ZnPd2PtSc4 [C2/m, monoclinic] / DFT-PBEsol / unit cell volume: 280.7 Å³ / number of formula units Z: 2
ZrZn2N2 [P-3m1, trigonal] / PET-OMAD-S (machine-learned potential) / volume of the conventional unit cell (Z = 1): 61.46 Å³ / volume per atom: 12.29 Å³
FeNbAs [F-43m, cubic] / DFT (LDA) / volume of the unit cell: 174.9 Å³ / number of formula units Z: 4 / volume per atom: 14.58 Å³
SiGe7 [Pmm2, orthorhombic] / MACE-MPA-0 (machine-learned potential) / unit cell volume: 369.9 Å³ / number of formula units Z: 2
NaH3F4 [P6322] / r2SCAN+rVV10 / cell volume V: 344.0 Å³ / number of atoms in the cell: 32 / volume per atom: 10.75 Å³
Cd4SSe3 [P3m1, trigonal] / SCAN / volume of the unit cell: 222.8 Å³ / number of formula units Z: 1
RhZr3Hf2 [R-3m, rhombohedral] / DFT-PBEsol / cell volume V (hexagonal axes, 18 atoms): 371.2 Å³
α-SnO [P4/nmm] / SCAN / cell volume V (4 atoms): 70.60 Å³
TiSi [P4/mmm] / DFT-HSE06 / cell volume (2 atoms): 28.30 Å³
PdNa2P2 [Pbca, orthorhombic] / r2SCAN+rVV10 / conventional cell volume (20 atoms): 356.4 Å³
Co5CuLi4O12 [C2, monoclinic] / r2SCAN+U / conventional cell volume (Z = 2): 395.1 Å³
NbW4C5 [I4/mmm, tetragonal] / PET-OMat-S (machine-learned potential) / cell volume (20 atoms): 214.2 Å³
NaNCO [Cmcm, orthorhombic] / rVV10 / unit cell volume (Z = 4): 226.1 Å³ / volume per atom: 14.13 Å³
RuMo [P-6m2, hexagonal] / PET-OMAD-S (machine-learned potential) / cell volume: 28.57 Å³ / number of formula units Z: 1
silver metaphosphate [Fd-3m, cubic] / DFT-PBE / volume of the conventional unit cell (Z = 16): 801.9 Å³
Ga2Zn2O5 [P-1, triclinic] / DFT-r2SCAN / unit cell volume: 376.9 Å³ / number of atoms in the cell: 36
L10 FeNi [P4/mmm] / DFT-PBEsol / unit cell volume (2 atoms): 21.76 Å³
BiHgSbS4 [Cm] / r2SCAN+rVV10 / conventional cell volume: 361.2 Å³ / number of atoms in the cell: 14
GaRuVTa [F-43m, cubic] / DFT-r2SCAN / conventional cell volume (Z = 4): 238.7 Å³
Hf3InN2 [P-6m2, hexagonal] / DFT-r2SCAN / unit-cell volume: 89.76 Å³ / number of formula units Z: 1
Sc2InN [R-3m] / WC / volume of the unit cell (hexagonal axes): 201.9 Å³ / number of formula units Z: 3 / volume per atom: 16.82 Å³
rubidium lead fluoride [Pmmn, orthorhombic] / DFT-r2SCAN / unit cell volume: 222.2 Å³ / number of atoms in the cell: 10
HgMgLi2 [Fm-3m, cubic] / DFT-r2SCAN / cell volume V: 280.6 Å³ / number of formula units Z: 4
Hg2K12AsTe5 [R-3m, rhombohedral] / r2SCAN+rVV10 / volume of the conventional unit cell (hexagonal axes): 4994 Å³ / number of formula units Z: 6 / volume per atom: 41.62 Å³
P3N3Br10 [Cm] / r2SCAN+D4 / unit cell volume (32 atoms): 1005 Å³
ordered Mg0.5Zn0.5Se [P3m1, trigonal] / PET-MAD-S 1.6 (machine-learned potential) / unit-cell volume: 98.19 Å³ / number of atoms in the cell: 4
Ba2OCl2 [Ibam, orthorhombic] / MACE-MPA-0 (machine-learned potential) / cell volume: 617.6 Å³ / number of atoms in the cell: 20 / volume per atom: 30.88 Å³
Al2Te3 [P-3m1] / r2SCAN+rVV10 / conventional cell volume (Z = 6): 991.2 Å³
Au2CsGe2 [Cmcm, orthorhombic] / DFT-PBE / cell volume (20 atoms): 594.4 Å³
Sn2CoNiPd4 [Pmmm, orthorhombic] / HISS / unit cell volume (Z = 1): 121.0 Å³
Mn3La2K2O10 [I4/mmm, tetragonal] / PBE+U / volume of the conventional unit cell (Z = 2): 437.6 Å³
ordered VZn0.5Hg1.5Ga [Fmmm, orthorhombic] / PET-OMat-S (machine-learned potential) / volume of the unit cell (32 atoms): 556.8 Å³